First-principles data

At the DFT (PBEsol) level, orthorhombic FeO (Cmcm) shows a net moment per formula unit of 0.00 μB. At the r2SCAN meta-GGA level, orthorhombic Hf3Co2Si3 (Cmcm) (remark: the magnetic order is undecided) shows a net moment per formula unit of 1.32 μB. At the r2SCAN meta-GGA level, tetragonal Ni23CuSn4Ge2TeSe3 (P4mm) (remark: the magnetic order is undecided) shows a net moment per formula unit of 0.38 μB. According to r2SCAN+rVV10, rhombohedral Zn3WO6 (R3) has a net moment per formula unit of 0.00 μB. At the r2SCAN meta-GGA level, monoclinic UNpZr2N4 (P2/m) shows a net moment per formula unit of 5.33 μB. According to r2SCAN+rVV10, orthorhombic Cr2CuAs2 (Cmcm) has a net moment per formula unit of 0.00 μB. At the r2SCAN meta-GGA level, monoclinic MnRhTe4 (P2/c) (remark: the magnetic order is undecided) shows a net moment per formula unit of 3.88 μB. According to r2SCAN meta-GGA, cubic Rh2PdSn (Fm-3m) has a net moment per formula unit of 0.7 μB.